DFT results

| crystal | space group | functional | result |
|---|---|---|---|
| SnSr2Se2S2 | No. 11 | r2SCAN + SOC | valence-band spin-splitting energy 0.00 meV; linear-in-k valence-band spin-splitting parameter 0.00 eV Å; SOC-induced conduction-band spin splitting 0.00 meV; spin-splitting coefficient αCB 0.00 eV Å |
| MgIn2Se4 | Fd-3m | r2SCAN + SOC | valence-band spin-splitting energy 0.00 meV; linear-in-k valence-band spin-splitting parameter 0.00 eV Å; SOC-induced conduction-band spin splitting 0.00 meV; spin-splitting coefficient αCB 0.00 eV Å |
| β-diarsenic tritelluride | No. 166 | r2SCAN + SOC | valence-band spin-splitting energy 0.00 meV; linear-in-k valence-band spin-splitting parameter 0.00 eV Å; SOC-induced conduction-band spin splitting 0.00 meV; spin-splitting coefficient αCB 0.00 eV Å |
| C16H12BrNO5S | P-1 | r2SCAN + SOC | valence-band spin-splitting energy 0.00 meV; linear-in-k valence-band spin-splitting parameter 0.00 eV Å; SOC-induced conduction-band spin splitting 0.00 meV; spin-splitting coefficient αCB 0.00 eV Å |
| C4H12N2S2Zn | No. 15 | r2SCAN + SOC | valence-band spin-splitting energy 0.00 meV; linear-in-k valence-band spin-splitting parameter 0.00 eV Å; SOC-induced conduction-band spin splitting 0.00 meV; spin-splitting coefficient αCB 0.00 eV Å |
| Fr3OI | P63/mmc | r2SCAN + SOC | valence-band spin-splitting energy 0.00 meV; linear-in-k valence-band spin-splitting parameter 0.00 eV Å; SOC-induced conduction-band spin splitting 0.00 meV; spin-splitting coefficient αCB 0.00 eV Å |
| GaSbO3 | No. 9 | r2SCAN + SOC | valence-band spin-splitting energy 10 meV; SOC-induced conduction-band spin splitting 9 meV; spin-splitting coefficient αCB 0.18 eV Å |
| CdRb2I2Cl2 | No. 139 | r2SCAN + SOC | valence-band spin-splitting energy 0.00 meV; linear-in-k valence-band spin-splitting parameter 0.00 eV Å; SOC-induced conduction-band spin splitting 0.00 meV; spin-splitting coefficient αCB 0.00 eV Å |
| Zn2Na2KF7 | No. 139 | r2SCAN + SOC | valence-band spin-splitting energy 0.00 meV; linear-in-k valence-band spin-splitting parameter 0.00 eV Å; SOC-induced conduction-band spin splitting 0.00 meV; spin-splitting coefficient αCB 0.00 eV Å |
| RuRb3H7 | No. 42 | r2SCAN + SOC | valence-band spin-splitting energy 0.00 meV; SOC-induced conduction-band spin splitting 0.00 meV |
| CaB2C2 | No. 140 | r2SCAN + SOC | valence-band spin-splitting energy 0.00 meV; linear-in-k valence-band spin-splitting parameter 0.00 eV Å; SOC-induced conduction-band spin splitting 0.00 meV; spin-splitting coefficient αCB 0.00 eV Å |
| C12H12Cl2N2O4S | No. 2 | r2SCAN + SOC | valence-band spin-splitting energy 0.00 meV; linear-in-k valence-band spin-splitting parameter 0.00 eV Å; SOC-induced conduction-band spin splitting 0.00 meV; spin-splitting coefficient αCB 0.00 eV Å |
| Ba5P2O2 | No. 46 | r2SCAN + SOC | valence-band spin-splitting energy 3 meV; SOC-induced conduction-band spin splitting 0.00 meV |
| C20H32O2Si4 | No. 2 | r2SCAN + SOC | valence-band spin-splitting energy 0.00 meV; linear-in-k valence-band spin-splitting parameter 0.00 eV Å; SOC-induced conduction-band spin splitting 0.00 meV; spin-splitting coefficient αCB 0.00 eV Å |
| AgTeBr | No. 11 | r2SCAN + SOC | valence-band spin-splitting energy 0.00 meV; linear-in-k valence-band spin-splitting parameter 0.00 eV Å; SOC-induced conduction-band spin splitting 0.00 meV; spin-splitting coefficient αCB 0.00 eV Å |
| Bi3Rh3Nb2Mg | No. 9 | r2SCAN + SOC | valence-band spin-splitting energy 15 meV; linear-in-k valence-band spin-splitting parameter 0.16 eV Å; SOC-induced conduction-band spin splitting 0.00 meV; spin-splitting coefficient αCB 0.11 eV Å |
| ZnAl2S4 (zinc aluminum sulfide) | No. 6 | r2SCAN + SOC | valence-band spin-splitting energy 0.00 meV; SOC-induced conduction-band spin splitting 0.00 meV |
| Cs3Pb2MgF9 | P-3m1 | r2SCAN + SOC | valence-band spin-splitting energy 0.00 meV; linear-in-k valence-band spin-splitting parameter 0.00 eV Å; SOC-induced conduction-band spin splitting 0.00 meV; spin-splitting coefficient αCB 0.00 eV Å |
| C13H10ClI2N | No. 15 | r2SCAN + SOC | valence-band spin-splitting energy 0.00 meV; linear-in-k valence-band spin-splitting parameter 0.00 eV Å; SOC-induced conduction-band spin splitting 0.00 meV; spin-splitting coefficient αCB 0.00 eV Å |
| YPS4 | P21/c | r2SCAN + SOC | valence-band spin-splitting energy 0.00 meV; linear-in-k valence-band spin-splitting parameter 0.00 eV Å; SOC-induced conduction-band spin splitting 0.00 meV; spin-splitting coefficient αCB 0.00 eV Å |
| vacancy-ordered double perovskite cesium hexachlorotellurate(IV) | - | r2SCAN + SOC | valence-band spin-splitting energy 0.00 meV; linear-in-k valence-band spin-splitting parameter 0.00 eV Å; SOC-induced conduction-band spin splitting 0.00 meV; spin-splitting coefficient αCB 0.00 eV Å |
| K3P (tripotassium phosphide) | No. 194 | r2SCAN + SOC | valence-band spin-splitting energy 0.00 meV; linear-in-k valence-band spin-splitting parameter 0.00 eV Å; SOC-induced conduction-band spin splitting 0.00 meV; spin-splitting coefficient αCB 0.00 eV Å |
| CsSbClF3 | No. 121 | r2SCAN + SOC | valence-band spin-splitting energy 0.00 meV; SOC-induced conduction-band spin splitting 5 meV; spin-splitting coefficient αCB 0.13 eV Å |
| C12H8O14Sr2 | P-1 | r2SCAN + SOC | valence-band spin-splitting energy 0.00 meV; linear-in-k valence-band spin-splitting parameter 0.00 eV Å; SOC-induced conduction-band spin splitting 0.00 meV; spin-splitting coefficient αCB 0.00 eV Å |
| GaPdTiLi | No. 216 | r2SCAN + SOC | valence-band spin-splitting energy 11 meV; SOC-induced conduction-band spin splitting 0.00 meV; spin-splitting coefficient αCB 0.07 eV Å |
| PdSO4 (palladous sulfate) | No. 9 | r2SCAN + SOC | valence-band spin-splitting energy 20 meV; linear-in-k valence-band spin-splitting parameter 0.18 eV Å; SOC-induced conduction-band spin splitting 0.00 meV |
| HgNF | P21/c | r2SCAN + SOC | valence-band spin-splitting energy 0.00 meV; linear-in-k valence-band spin-splitting parameter 0.00 eV Å; SOC-induced conduction-band spin splitting 0.00 meV; spin-splitting coefficient αCB 0.00 eV Å |
| C19H14IN | No. 2 | r2SCAN + SOC | valence-band spin-splitting energy 0.00 meV; linear-in-k valence-band spin-splitting parameter 0.00 eV Å; SOC-induced conduction-band spin splitting 0.00 meV; spin-splitting coefficient αCB 0.00 eV Å |
| La2Sr2O5 | No. 64 | r2SCAN + SOC | valence-band spin-splitting energy 0.00 meV; linear-in-k valence-band spin-splitting parameter 0.00 eV Å; SOC-induced conduction-band spin splitting 0.00 meV; spin-splitting coefficient αCB 0.00 eV Å |
| C4H10N2S | No. 14 | r2SCAN + SOC | valence-band spin-splitting energy 0.00 meV; linear-in-k valence-band spin-splitting parameter 0.00 eV Å; SOC-induced conduction-band spin splitting 0.00 meV; spin-splitting coefficient αCB 0.00 eV Å |
| C11H6O4 | P-1 | r2SCAN + SOC | valence-band spin-splitting energy 0.00 meV; linear-in-k valence-band spin-splitting parameter 0.00 eV Å; SOC-induced conduction-band spin splitting 0.00 meV; spin-splitting coefficient αCB 0.00 eV Å |
| HgZnTe2 | Pmn21 | r2SCAN + SOC | valence-band spin-splitting energy 0.00 meV; SOC-induced conduction-band spin splitting 5 meV; spin-splitting coefficient αCB 0.59 eV Å |